Crystal  Symmetry  Functional  Result  experiment
epsilon-tantalum(III) nitride  #189  PBEsol + SOC  λ 0.12; partial λ of the lowest three phonon branches relative to λ_tot 26 %; SC transition temperature (Tc) 0.00 K; superconducting Tc from anisotropic theory 0.00 K; electronic heat capacity coefficient renormalised by electron-phonon coupling 0.48 mJ/(K² mol of formula units); D(EF) including both spins 0.09 per eV per atom  superconducting temperature = 1.8 K (ε, hexagonal)
Ge1 Rh2 V1  #139  GGA-PBEsol  minority-spin electron-phonon coupling constant λ 0.28; transport e-ph coupling strength of minority-spin electrons 0.32  -
Pd4 Si3 Sr2 Zn1  #115  r2SCAN meta-GGA  λ 0.68; partial λ of the lowest three phonon branches relative to λ_tot 40 %; SC transition temperature (Tc) 2.5 K; superconducting Tc from anisotropic theory 2.7 K; Tc^McMillan 3.0 K; Allen–Dynes Tc 3.1 K  -
ScRe2  P63/mmc  PBEsol + SOC  λ 0.51; partial λ of the lowest three phonon branches relative to λ_tot 8 %; SC transition temperature (Tc) 1.6 K; superconducting Tc from anisotropic theory 1.8 K; Tc^McMillan 1.7 K; Allen–Dynes Tc 1.8 K  superconducting temperature = 4.2 K (MgZn2 type)
Ag1 Pd3 Sr2  #166  r2SCAN meta-GGA  λ 0.16; partial λ of the lowest three phonon branches relative to λ_tot 30 %; SC transition temperature (Tc) 0.00 K; superconducting Tc from anisotropic theory 0.00 K; electronic heat capacity coefficient renormalised by electron-phonon coupling 6.1 mJ/(K² mol of formula units); D(EF) including both spins 0.37 per eV per atom  -
S4 Se2 Ta2 V1  #160  GGA-PBEsol  minority-spin electron-phonon coupling constant λ 1.46; transport e-ph coupling strength of minority-spin electrons 1.57  -
As1 Hg1 Pd5  #123  PBEsol + SOC  λ 0.19; partial λ of the lowest three phonon branches relative to λ_tot 27 %; SC transition temperature (Tc) 0.00 K; superconducting Tc from anisotropic theory 0.00 K; electronic heat capacity coefficient renormalised by electron-phonon coupling 7.2 mJ/(K² mol of formula units); D(EF) including both spins 0.37 per eV per atom  -
Cu9 La1 Mg2  #194  r2SCAN meta-GGA  λ 0.33; partial λ of the lowest three phonon branches relative to λ_tot 15 %; SC transition temperature (Tc) 0.00 K; superconducting Tc from anisotropic theory 0.00 K; electronic heat capacity coefficient renormalised by electron-phonon coupling 16 mJ/(K² mol of formula units); D(EF) including both spins 0.43 per eV per atom  -